compound, symmetry, system, functional, result
Y₂NiCuC, P4/mmm, "neutral vacant copper site, 30-atom supercell", AM05, density of states within about 0.4 eV of the Fermi level 0.645 states/eV per atom
CdAl₁₀O₁₆, R3m, (10-11) slab, DFT (r2SCAN), surface energy 1.5 J/m2